DFT results

| Formula | Symmetry | System | Theory | Remark | Cell volume per atom [Å³/atom] |
|---|---|---|---|---|---|
| ZnNi3FeRuO8 | R3m | - | r2SCAN+U | - | 11 |
| KRbMg3GeP4 | P2 | - | PET-MAD-S 1.6+D3(BJ) (machine-learned potential) | - | 24 |
| Cs3NdSm2Te6 | C2/m | - | r2SCAN+rVV10 | - | 40 |
| Ni2CuGa | P4/mmm | - | PET-OMat-S (machine-learned potential) | - | 12 |
| Sc2Mg3Zr | P4/mmm | - | DFT (r2SCAN) | - | 23 |
| SnO1.5S0.5 | P42/mnm | random alloy | DFT (r2SCAN) | The cell didn't keep the structure that is given, since its atoms moved up to 1.2 Å from their sites, so its values are those of a distorted form | 15 |
| CrMoSe4 | P-6m2 | - | r2SCAN+rVV10 | - | 21 |
| Y4Ru3Au | P4/mmm | - | DFT (r2SCAN) | - | 20 |